First-principles data

Calculations on Li2CrHO2 (P-3m1) with DFT-r2SCAN yield a unit-cell volume (Z = 1) of 51.36 Å³.

With DFT-r2SCAN, we obtain for SnY (#63) a unit-cell volume of 220.4 Å³ and a number of formula units Z of 4.

With DFT-r2SCAN, we obtain for Gd3CON (P3m1) a unit-cell volume (Z = 1) of 95.10 Å³ and a volume per atom of 15.85 Å³.

With DFT-r2SCAN, we obtain for Bi4CaO8 (#2) a unit-cell volume of 222.2 Å³, a number of atoms in the cell of 13 and a volume per atom of 17.09 Å³.